LaPdBi2 (#129)
functional: r2SCAN+rVV10
enthalpy of formation: -0.8 eV per atom

HgMg2S3 (#156)
functional: DFT (PBEsol)
elastic constant C13: 41.02 GPa
elastic constant C33: 89.96 GPa
elastic constant C44: 14.87 GPa
polycrystalline Poisson's ratio ν (Hill average): 0.368
v_L (polycrystal): 4.466 km/s
isotropic aggregate V_S: 2.039 km/s

VNi2P2 (R-3m)
functional: DFT (r2SCAN)
crystallographic density D_x: 6.28 g/cc
energy relative to competing phases: 250 meV/atom
cohesive energy: 4.60 eV per atom
density of states at the Fermi level: 0.47 per eV per atom

Ta3Mn5Sn2 (R-3m)
functional: DFT (r2SCAN)
crystallographic density D_x: 10.99 g/cc
energy relative to competing phases: 60 meV/atom
cohesive energy: 4.69 eV per atom
density of states at the Fermi level: 0.46 per eV per atom

FeNiPt2 (#123)
functional: DFT (r2SCAN)
enthalpy of formation: -0.3 eV per atom

BiMn3Sb5O18 (P3)
functional: r2SCAN+U
remark: the magnetic order is undecided
maximum on-site magnetic moment: 4.22 μ_B
saturation magnetic polarisation J_s: 0.00 T
energy of the lowest non-ferromagnetic order relative to the ferromagnetic state: -7 meV per magnetic atom

Mo2P3 (#187)
functional: a learned potential, quasi-harmonic to first order, on a structure that the potential relaxed and DFT didn't
thermal expansion coefficient along the c axis at 300 K from a machine-learned potential: 3.9 ppm/°C

tetragonal BiOI (P4/nmm)
functional: r2SCAN+D4
crystallographic density D_x: 7.83 g/cc
measured: density = 7.92 g/cm³ (tetragonal, 298 K)

antifluorite dilithium selenide (#225), at 1.5 GPa
functional: DFT (PBE)
conduction-band effective mass: 0.37 m_e

Cs2MnV2O6Cl2 (#35)
functional: r2SCAN+U
maximum on-site magnetic moment: 4.07 μ_B
saturation magnetic polarisation J_s: 0.00 T
energy of the lowest non-ferromagnetic order relative to the ferromagnetic state: -16 meV per magnetic atom

La2Rh3PtSi4 (#72)
functional: DFT (r2SCAN)
crystallographic density D_x: 8.41 g/cc
energy relative to competing phases: 35 meV/atom
cohesive energy: 5.97 eV per atom
density of states at the Fermi level: 0.55 per eV per atom

Y2NiIr6 (#166)
functional: DFT (r2SCAN)
volume per atom: 17 Å³ per atom

Pd2TeCl2 (#72)
functional: derived from perturbation theory for the dielectric response (r2SCAN)
largest minus intermediate principal index of refraction: 0.797

Si16Sb2As36Te9 (#147), no spin
functional: r2SCAN+rVV10
calculated energy gap: 0.2 eV

cobaltic fluoride (#65), double counting: following, kelvin: 600
functional: PBEsol+DMFT at 600 K
spectral weight on magnetic ions normalised to the total at the poorer edge of the DMFT energy gap, assigned 0 if there is no gap or a broad band sets it: 91 %

ordered Ge0.5Si0.5C (#160)
functional: DFT (PBEsol)
calculated energy gap: 0.2 eV

B2 TiCo
functional: DFT (r2SCAN)
total magnetic moment per atom: 0.4 μB/atom

cubic dimagnesium stannide, +3% biaxial strain in the (001) plane, other dimensions held
functional: optB88-vdW
softest optical mode frequency at q = 0 (negative if unstable): 157.5 1/cm

cubic BaZrO3 (Pm-3m)
functional: r2SCAN+rVV10, averaged at 300 K
⟨m_h*⟩: 2.00 m_e

zircon (ZrSiO4), (110)-oriented surface, 9.4 Å film
functional: RPBE
surface ionization potential (IP): 7.6 eV

beta-trisilicon tetranitride, started as P63/m
functional: HSE06+D3(BJ)
calculated minimum direct band gap: 6.004 eV
measured: Si3N4 (c (cubic), Fd-3m): band gap = 4.8 eV

Cs2LiAlSb2 (Ibam)
functional: DFT (PBE)
total magnetic moment per atom: 0.0 μB/atom

Zr2RuC (#194)
functional: DFT (PBEsol)
enthalpy of formation: -0.5 eV per atom

HfTiCF2 (#156)
functional: r2SCAN+rVV10, for the best-conducting or the mean polarisation
ħω_p of the lowest plasmon (most conductive polarisation or polarisation average): 7.24 eV